Simulation summary

crystal	space group	case	functional	remark	result
cubic boron monoarsenide	#216	arsenic–boron divacancy (V_As–V_B)	HSE06	v_As–v_B can rearrange into a lower defect; v_As(-1) can rearrange into a lower defect	pair binding energy (EF at the CBM, > 0 is attractive) 1.59 eV
hexagonal La2O3	P-3m1	N on O's site next to Si on La's site	r2SCAN	the host may rearrange around N_O(+1)	pair binding energy (N_O• + Si_La• → (N_O-Si_La)••, > 0 is attractive) 0.77 eV
elemental silicon-I	-	Au–P defect pair (Au_Si–P_Si)	r2SCAN	-	pair binding energy (Au_Si× + P_Si• → (Au_Si-P_Si)•, > 0 is attractive) 0.54 eV; pair binding energy (Au_Si′ + P_Si• → (Au_Si-P_Si)×, > 0 is attractive) 0.92 eV
InGaZnO4 (indium gallium zinc oxide)	#10	Sn–H defect pair (Sn_In–H_i), ordered alloy phase	r2SCAN	-	pair binding energy (Sn_In• + H_i• → (Sn_In-H_i)••, > 0 is attractive) -0.42 eV
zinc-blende GaAs	F-43m	B on Ga's site next to Ga on As's site	HSE06	B_Ga–Ga_As can rearrange into a lower defect	pair binding energy (B_Ga× + Ga_As• → (B_Ga-Ga_As)•, > 0 is attractive) 0.54 eV; pair binding energy (B_Ga× + Ga_As× → (B_Ga-Ga_As)×, > 0 is attractive) 0.55 eV; pair binding energy (B_Ga× + Ga_As′ → (B_Ga-Ga_As)′, > 0 is attractive) 0.46 eV
c-boron nitride	-	C–S defect pair (C_B–S_N)	HSE06	C_B–S_N can rearrange into a lower defect	pair binding energy (C_B• + S_N• → (C_B-S_N)••, > 0 is attractive) -0.57 eV; pair binding energy (C_B× + S_N• → (C_B-S_N)•, > 0 is attractive) 0.71 eV
periclase (magnesium monoxide)	-	F–Ga defect pair (F_O–Ga_Mg)	PBE0	-	pair binding energy (F_O• + Ga_Mg• → (F_O-Ga_Mg)••, > 0 is attractive) -0.58 eV; pair binding energy (F_O• + Ga_Mg′ → (F_O-Ga_Mg)×, > 0 is attractive) 1.41 eV
Cu2O (red copper oxide)	#224	Mg–H defect pair (Mg_Cu–H_i)	HSE06	the host may rearrange around Mg_Cu–H_i(0); the host may rearrange around H_i(-1)	pair binding energy (Mg_Cu• + H_i′ → (Mg_Cu-H_i)×, > 0 is attractive) 2.02 eV